Computed values

r2SCAN+rVV10 run on CuK₂P (Cmcm) finished: S_vib at 50 K = 20.8 J/(mol K), S_vib at 100 K = 59.2 J/(mol K), S_vib at 200 K = 115.6 J/(mol K), S_vib at 298 K = 152.4 J/(mol K), S_vib at 600 K = 220.0 J/(mol K), S_vib at 1000 K = 270.8 J/(mol K)
PBEsol+DMFT run on AlGaZnRu (F4̄3m) finished: linear specific heat coefficient γ = 5.084 mJ/(mol K²)
DFT-r2SCAN run on Ag₂MgGe (P4/mmm) finished: distance to the convex hull = 100 meV atom⁻¹, E_coh = 2.86 eV/atom, D(E_F) = 0.29 per eV per atom, bare linear specific-heat coefficient γ_b = 2.68 mJ/(mol K²), density = 7.40 g/cm3
DFT-r2SCAN run on Co₂Al₉ alloyed with Fe at 1 of 4 Co positions and Pb at 2 of 18 Al positions (remark: it fails the test of stability) finished: relative volume of formation = -3.99 %, formation energy = -0.129 eV/atom, signed distance to the convex hull of competing phases (negative if stable) = 0.12 eV/atom
PBEsol+DMFT run on NbCaB₄ (P6/mmm) finished: linear specific heat coefficient γ = 4.836 mJ/(mol K²)
PBEsol+DMFT run on Ni₅Co (P2/m), +1% (100) biaxial strain finished: linear specific heat coefficient γ = 140.40 mJ/(mol K²)
DFT-r2SCAN run on AgPt₉Rh₂ (P4/mmm) finished: distance to the convex hull = 25 meV atom⁻¹, E_coh = 5.41 eV/atom, D(E_F) = 1.35 per eV per atom, bare linear specific-heat coefficient γ_b = 38.0 mJ/(mol K²), density = 18.88 g/cm3, E_form (SOC) = -0.003 eV/atom
PBEsol+DMFT run on MoWSn₂Te₈ (P3m1) finished: linear specific heat coefficient γ = 9.59 mJ/(mol K²)
DFT-r2SCAN run on Zn2Sn3O8 (P63mc) finished: S_vib at 50 K = 17 J/(mol K), S_vib at 100 K = 62 J/(mol K), S_vib at 200 K = 162 J/(mol K), S_vib at 298 K = 252 J/(mol K), S_vib at 600 K = 447 J/(mol K), S_vib at 1000 K = 606 J/(mol K)
PBEsol+DMFT run on IrCo3Te8 (C2/m) finished: linear specific heat coefficient γ = 15.71 mJ/(mol K²)
DFT-r2SCAN run on Cu₄Tl₃NaTe₂O₁₂ (C2/m) finished: S_vib at 50 K = 97 J/(mol K), S_vib at 100 K = 216 J/(mol K), S_vib at 200 K = 418 J/(mol K), S_vib at 298 K = 579 J/(mol K), S_vib at 600 K = 920 J/(mol K), S_vib at 1000 K = 1188 J/(mol K)
PET-MAD, harmonic, at constant volume, on a structure that the potential relaxed and DFT didn't run on GaCu₅O₄ (P3̄m1) finished: harmonic heat capacity at 298 K by a learned potential = 201 J/(mol K)
DFT-r2SCAN run on amorphous Zr₅₄Ni₄₆ (remark: a learned potential made the glass) finished: total DOS at the Fermi level = 0.88 per eV per atom, bare Sommerfeld coefficient = 2.5 ×10⁻⁴ k_B/K per atom
DFT-r2SCAN run on CoLa₃Si₂ (Pnma) finished: distance to the convex hull = 29 meV atom⁻¹, E_coh = 4.90 eV/atom, D(E_F) = 0.37 per eV per atom, bare linear specific-heat coefficient γ_b = 5.16 mJ/(mol K²), density = 5.78 g/cm3
r2SCAN, harmonic, at constant volume run on NaKB₂Te₂O₁₀ (Pna2₁) finished: lattice specific heat at 298 K in the harmonic approximation (r2SCAN) = 264 J/(mol K)
DFT-r2SCAN run on B2 AgY finished: distance to the convex hull = 0.0 meV atom⁻¹, E_coh = 3.82 eV/atom, D(E_F) = 0.56 per eV per atom, bare linear specific-heat coefficient γ_b = 2.64 mJ/(mol K²), density = 6.86 g/cm3
r2SCAN+rVV10, harmonic run on MgLi₂H₄ (Pbam) finished: upper-to-lower edge frequency ratio of the lowest phonon band gap (r2SCAN, 1 if no gap) = 1.03, vibrational zero-point energy at the r²SCAN level = 124.0 meV atom⁻¹, r2SCAN vibrational entropy at 298 K = 74.9 J/(mol K)
DFT-r2SCAN run on AgCrTiS4 (P21/m) finished: distance to the convex hull = 44 meV atom⁻¹, E_coh = 4.29 eV/atom, D(E_F) = 0.37 per eV per atom, bare linear specific-heat coefficient γ_b = 6.02 mJ/(mol K²), density = 4.25 g/cm3
PBEsol+DMFT run on CuRuNb (I4mm), (1 1 0) slab, 4.6 Å thick layer finished: linear specific heat coefficient γ = 10.764 mJ/(mol K²)
DFT-r2SCAN run on InAlO2 (R-3m) finished: S_vib at 50 K = 4.4 J/(mol K), S_vib at 100 K = 16.8 J/(mol K), S_vib at 200 K = 45.2 J/(mol K), S_vib at 298 K = 71.6 J/(mol K), S_vib at 600 K = 130.8 J/(mol K), S_vib at 1000 K = 179.2 J/(mol K)
DFT-r2SCAN run on Rh2PdIn3 (P-3m1) finished: distance to the convex hull = 24 meV atom⁻¹, E_coh = 4.21 eV/atom, D(E_F) = 0.46 per eV per atom, bare linear specific-heat coefficient γ_b = 6.42 mJ/(mol K²), density = 10.83 g/cm3
PET-OMat, harmonic, at constant volume, on a structure that the potential relaxed and DFT didn't run on VMg₂Se₄F (P2₁/m) finished: harmonic heat capacity at 298 K by a learned potential = 176.8 J/(mol K)
DFT-r2SCAN run on InZnTi₆ (P4/mmm) finished: distance to the convex hull = 24 meV atom⁻¹, E_coh = 4.14 eV/atom, D(E_F) = 0.84 per eV per atom, bare linear specific-heat coefficient γ_b = 15.84 mJ/(mol K²), density = 5.66 g/cm3
DFT-r2SCAN run on YLiKF₅ (P2₁/c) finished: S_vib at 50 K = 12.8 J/(mol K), S_vib at 100 K = 51.2 J/(mol K), S_vib at 200 K = 131.2 J/(mol K), S_vib at 298 K = 195.2 J/(mol K), S_vib at 600 K = 323.2 J/(mol K), S_vib at 1000 K = 423.2 J/(mol K)